First-principles data

| Formula | Space group | Method | Result |
|---|---|---|---|
| BaCu₂O₂ | I4₁/amd | PBEsol | cell volume (20 atoms) 322.4 Å³; volume per atom 16.12 Å³ |
| RbO | Immm | PBE | unit cell volume (8 atoms) 185.9 Å³ |
| HfZrTi₂O₈ | C222 | SevenNet-l3i5+D3(BJ) (machine-learned potential) | cell volume 310.4 Å³; number of formula units Z 2; volume per atom 12.93 Å³ |
| Sc₂AlGaP₄ | P4/mmm | PBE | cell volume V 145.7 Å³; number of formula units Z 1 |
| Cs2Na3Br5 | C2/m | r2SCAN | unit cell volume 702.0 Å³; number of formula units Z 2 |
| Fe3Zn | P4/mmm | HSE06 | volume of the conventional unit cell (4 atoms) 51.99 Å³ |
| ordered Cd₀.₅Hg₀.₅O | P4/mmm | MACE-MPA-0 (machine-learned potential) | volume of the conventional unit cell 57.65 Å³; number of atoms in the cell 4 |
| Sn₃Ge₅Se₈ | Cm | r2SCAN+rVV10 | unit cell volume 799.8 Å³; number of formula units Z 2 |
| BaAuSn₂ | Cmcm | r2SCAN | conventional cell volume (16 atoms) 470.7 Å³ |
| In₂GaP₂Bi | P3m1 | LDA | unit cell volume 159.7 Å³; number of atoms in the cell 6; volume per atom 26.61 Å³ |
| Sc₂Os₆C | Fm3̄m | LDA | unit-cell volume 494.3 Å³; number of formula units Z 4 |
| cubic BaSnO₃ | - | PBE | cell volume 73.50 Å³; number of atoms in the cell 5; volume per atom 14.70 Å³ |
| BiSb₃Sn₄O₁₄ | R3̄m | SevenNet-0 (machine-learned potential) | cell volume (hexagonal axes, 66 atoms) 905.8 Å³ |
| InNH₂ | P3m1 | rev-vdW-DF2 | unit cell volume (Z = 1) 52.55 Å³ |
| Mg₃ZnO₄ | Pmmm | rigid-ion Morse (force field) | cell volume 75.27 Å³; number of formula units Z 1 |
| CaWN₃ | C2/m | r2SCAN | unit cell volume (Z = 4) 289.4 Å³ |